{"compound": "hexagonal Zn3Sr2Ba2Si5", "space_group": "#187", "method": "r²SCAN", "energy above hull (E_hull) [meV per atom]": 34, "cohesive energy per atom [eV atom⁻¹]": 3.43, "D(EF) [per eV per atom]": 0.29, "bare electronic specific heat coefficient γ [mJ/(mol K²)]": 8.2, "ρ [g/cm3]": 4.35}
{"compound": "YMgIr", "space_group": "P-62m", "method": "r²SCAN", "energy above hull (E_hull) [meV per atom]": 8, "cohesive energy per atom [eV atom⁻¹]": 5.02, "D(EF) [per eV per atom]": 0.43, "bare electronic specific heat coefficient γ [mJ/(mol K²)]": 3.03, "ρ [g/cm3]": 8.27, "ΔEf with SOC [eV atom⁻¹]": -0.681}
{"compound": "tetragonal In5AgTi4", "space_group": "#123", "method": "r²SCAN", "energy above hull (E_hull) [meV per atom]": 27, "cohesive energy per atom [eV atom⁻¹]": 3.57, "D(EF) [per eV per atom]": 0.58, "bare electronic specific heat coefficient γ [mJ/(mol K²)]": 13.6, "ρ [g/cm3]": 7.54}
{"compound": "La2Y3Pd2", "space_group": "C2/m", "method": "r²SCAN", "energy above hull (E_hull) [meV per atom]": 17, "cohesive energy per atom [eV atom⁻¹]": 4.58, "D(EF) [per eV per atom]": 0.89, "bare electronic specific heat coefficient γ [mJ/(mol K²)]": 14.63, "ρ [g/cm3]": 6.28}